Simulation summary

r²SCAN gives tetragonal CaSn2Zn in P4/mmm, no. 123 a volume of the unit cell (8 atoms) of 212.0 Å³ and a volume per atom of 26.50 Å³.

EAM (force field) predicts that rhombohedral Al3Cu4 in R3, no. 146 has a volume of the unit cell (hexagonal axes, 21 atoms) of 269.7 Å³.

vdW-DF-cx predicts that rhombohedral BiO6Sr2Ta in R-3, no. 148 has a volume of the unit cell (hexagonal axes, Z = 3) of 445.8 Å³.

PET-OMAD-S+D3(BJ) (machine-learned potential) predicts that tetragonal S2Sn in I-42d, no. 122 has a volume of the unit cell (Z = 4) of 293.8 Å³.

r²SCAN gives monoclinic O2Tc a volume of the unit cell (12 atoms) of 129.5 Å³ and a volume per atom of 10.79 Å³.

r²SCAN gives rhombohedral AgCu in R-3m, no. 166 a volume of the unit cell (hexagonal axes, Z = 3) of 87.46 Å³ and a volume per atom of 14.58 Å³.

GGA-PBEsol predicts that GaIn2B2P4N in Imm2 has a volume of the unit cell of 320.0 Å³ and a number of atoms in the cell of 20.

MACE-MPA-0 (machine-learned potential) predicts that monoclinic Ag6O7Si2 in C2/m, no. 12 has a volume of the unit cell of 1352 Å³ and a number of formula units Z of 6.

PET-MAD-S 1.6 (machine-learned potential) predicts that monoclinic Ba3MoSe6 in C2/m, no. 12 (remark: doubtful: it relaxed to a cell whose proportions differ from the given one's by over 8%) has a volume of the unit cell (20 atoms) of 634.0 Å³.

r²SCAN predicts that PdAg7 in Fm-3m has a volume of the unit cell (Z = 4) of 541.2 Å³.

DFT-LDA predicts that NaCl-type OSr has a volume of the unit cell of 129.9 Å³, a number of atoms in the cell of 8 and a volume per atom of 16.24 Å³.

DFT-LDA gives orthorhombic AlIn3P3Sb in Pmm2, no. 25 a volume of the unit cell of 204.6 Å³, a number of atoms in the cell of 8 and a volume per atom of 25.58 Å³.

PET-OMat-S (machine-learned potential) gives Tl3SbCl6 in Fm-3m a volume of the unit cell of 1451 Å³ and a number of formula units Z of 4.

GGA-PBEsol predicts that MgAs2P2 in P21/c has a volume of the unit cell (10 atoms) of 212.5 Å³.

r²SCAN gives Au4Zn in C2/m a volume of the unit cell (30 atoms) of 507.0 Å³ and a volume per atom of 16.90 Å³.

GGA-PBE predicts that rhombohedral PbSe2Sn in R-3m, no. 166 has a volume of the unit cell (hexagonal axes, 12 atoms) of 347.5 Å³.